| compound | symmetry | method | result |
|---|---|---|---|
| LaZn | Pm-3m | WC | cell volume 50.31 Å³; number of formula units Z 1; volume per atom 25.15 Å³ |
| TiV2 | I4/mmm | r²SCAN+SOC | cell volume (6 atoms) 87.58 Å³ |